Computed values

Q: What does DFT (r2SCAN) give for YbPO4 (space group I41/amd) (at 300 K)?
A: The upper cut-off frequency enclosing 50% of the integrated spectral thermal conductivity κ(ω) for 100 nm grains is 84 cm⁻¹ and the upper cut-off frequency enclosing 90% of the integrated spectral thermal conductivity κ(ω) for 100 nm grains is 203 cm⁻¹.